{"compound": "Ba2Mg2P2O", "space_group": "I4/mmm", "method": "r2SCAN", "volume of the unit cell [Å³]": 313.2, "number of formula units Z": 2}
{"compound": "scheelite-type barium molybdate(VI)", "method": "PBEsol", "unit cell volume [Å³]": 395.2, "number of formula units Z": 4}